DFT results

We ran MACE-MPA-0 (machine-learned potential) on Zn₂SeTe (P4̄m2) (ε_biax = -2.4% in the (001) plane) and found that its energy difference ΔE with respect to the unstrained lattice is 5.900 meV atom⁻¹ and its ⟨σ_∥⟩ (tension positive) is -1.493 GPa.
When hexagonal diamond silicon (P6₃/mmc) (ε_biax = -1.5% in the (101̄0) plane) is calculated with GFN1-xTB (tight binding), the energy difference ΔE with respect to the unstrained lattice is 5.496 meV atom⁻¹ and the ⟨σ_∥⟩ (tension positive) is -2.716 GPa.
We ran PET-OMat-S (machine-learned potential) on Li₂NiTiS₄ (P2/m) (+2% uniaxial strain parallel to [001]) and found that its energy difference ΔE with respect to the unstrained lattice is 1.304 meV atom⁻¹ and its axial stress under uniaxial loading (tensile positive) is 1.310 GPa.
When ZnHgSSe (Pmm2) (ε_biax = +3% in the (001) plane) is calculated with revPBE, the energy difference ΔE with respect to the unstrained lattice is 7.374 meV atom⁻¹ and the ⟨σ_∥⟩ (tension positive) is 1.527 GPa.
When disilicon dinitride oxide (Si₂N₂O) (Cmc2₁) (uniaxial ε_[010] = +3%, ε_⊥ = 0) is calculated with PET-OMat-S (machine-learned potential), the energy difference ΔE with respect to the unstrained lattice is 8.281 meV atom⁻¹ and the axial stress under uniaxial loading (tensile positive) is 7.402 GPa.
When zinc-blende AlP (F-43m) (+2.4% biaxial strain in the (001) plane, other dimensions held) is calculated with GFN1-xTB (tight binding), the energy difference ΔE with respect to the unstrained lattice is 11.10 meV atom⁻¹ and the ⟨σ_∥⟩ (tension positive) is 3.288 GPa.
We ran PET-OMat-S (machine-learned potential) on KO₃Br (R3m) (ε_biax = +2.4% in the (0001) plane) (remark: doubtful: it relaxed to a cell whose proportions differ from the given one's by over 8%) and found that its energy difference ΔE with respect to the unstrained lattice is 2.449 meV atom⁻¹ and its ⟨σ_∥⟩ (tension positive) is 0.830 GPa.
We ran rigid-ion Morse (force field) on rhombohedral BTO (+2% uniaxial strain parallel to [0001]) (remark: doubtful) and found that its energy difference ΔE with respect to the unstrained lattice is 4.828 meV atom⁻¹ and its axial stress under uniaxial loading (tensile positive) is 5.994 GPa.
We ran SevenNet-0 (machine-learned potential) on Zr₂Nb₄C₃N₃ (P3m1) (ε_biax = +2.4% in the (101̄0) plane) and found that its energy difference ΔE with respect to the unstrained lattice is 15.93 meV atom⁻¹ and its ⟨σ_∥⟩ (tension positive) is 8.967 GPa.
We ran PET-OMAD-S (machine-learned potential) on Li (Im-3m) (+0.8% biaxial strain in the (001) plane) and found that its energy difference ΔE with respect to the unstrained lattice is 0.008 meV atom⁻¹ and its ⟨σ_∥⟩ (tension positive) is 0.020 GPa.
When BaSrHfTiO₆ (F4̄3m) (-2.4% (001) biaxial strain, out-of-plane dimension fixed) is calculated with PET-MAD-S 1.6 (machine-learned potential), the energy difference ΔE with respect to the unstrained lattice is 21.43 meV atom⁻¹ and the ⟨σ_∥⟩ (tension positive) is -11.51 GPa.
We ran PET-MAD-S 1.6 (machine-learned potential) on TiAl3-type TaGa₃ (ε_biax = +1.2% in the (001) plane) and found that its energy difference ΔE with respect to the unstrained lattice is 3.664 meV atom⁻¹ and its ⟨σ_∥⟩ (tension positive) is 3.111 GPa.
We ran optB88-vdW on rock-salt NaCl (Fm-3m) (+1.5% biaxial strain in the (001) plane, other dimensions held) and found that its energy difference ΔE with respect to the unstrained lattice is 1.180 meV atom⁻¹ and its ⟨σ_∥⟩ (tension positive) is 0.992 GPa.
We ran MACE-MPA-0 (machine-learned potential) on AuHgPb₈ (C222) (ε_biax = -1.5% in the (010) plane) and found that its energy difference ΔE with respect to the unstrained lattice is 0.590 meV atom⁻¹ and its ⟨σ_∥⟩ (tension positive) is -0.212 GPa.
We ran PET-OMat-S (machine-learned potential) on AlBN₂ (P3m1) (ε_biax = +1.2% in the (101̄0) plane) and found that its energy difference ΔE with respect to the unstrained lattice is 3.630 meV atom⁻¹ and its ⟨σ_∥⟩ (tension positive) is 5.926 GPa.
We ran rVV10 on zirconium dioxide (ZrO₂) (P4₂/nmc) (ε_biax = +3% in the (001) plane) and found that its energy difference ΔE with respect to the unstrained lattice is 32.35 meV atom⁻¹ and its ⟨σ_∥⟩ (tension positive) is 14.27 GPa.
When WTi2VO8 (C222) (+2.4% uniaxial strain along [010]) is calculated with SevenNet-0 (machine-learned potential) (remark: doubtful: it relaxed to a cell whose proportions differ from the given one's by over 8%), the energy difference ΔE with respect to the unstrained lattice is 2.068 meV atom⁻¹ and the axial stress under uniaxial loading (tensile positive) is 2.307 GPa.
We ran DFT (PBEsol) on ceria (cerium dioxide) (+2% uniaxial strain parallel to [111]) and found that its energy difference ΔE with respect to the unstrained lattice is 2.379 meV atom⁻¹ and its axial stress under uniaxial loading (tensile positive) is 3.090 GPa.
When Ca3SnI8 (P3m1) (+0.5% biaxial strain in the (0001) plane) is calculated with DFT-LDA, the energy difference ΔE with respect to the unstrained lattice is 0.221 meV atom⁻¹ and the ⟨σ_∥⟩ (tension positive) is 0.185 GPa.
When α-quartz silica (P3₁21) (ε_biax = -0.5% in the (0001) plane) is calculated with non-SCC DFTB (tight binding), the energy difference ΔE with respect to the unstrained lattice is 0.141 meV atom⁻¹ and the ⟨σ_∥⟩ (tension positive) is -0.373 GPa.
When TiGeSiO₆ (P2) (-3% (001) biaxial strain, out-of-plane dimension fixed) is calculated with DFT (PBEsol), the energy difference ΔE with respect to the unstrained lattice is 22.11 meV atom⁻¹ and the ⟨σ_∥⟩ (tension positive) is -6.973 GPa.
We ran rigid-ion Morse (force field) on rutile germania (ε_biax = -1.2% in the (001) plane) and found that its energy difference ΔE with respect to the unstrained lattice is 4.422 meV atom⁻¹ and its ⟨σ_∥⟩ (tension positive) is -6.435 GPa.
We ran DFT (PBEsol) on c-boron nitride (ε_biax = -1.5% in the (001) plane) and found that its energy difference ΔE with respect to the unstrained lattice is 7.566 meV atom⁻¹ and its ⟨σ_∥⟩ (tension positive) is -14.10 GPa.
We ran MACE-MPA-0 (machine-learned potential) on MgZnO₂ (P3m1) (+1.5% (0001) biaxial strain, out-of-plane dimension fixed) and found that its energy difference ΔE with respect to the unstrained lattice is 4.916 meV atom⁻¹ and its ⟨σ_∥⟩ (tension positive) is 4.099 GPa.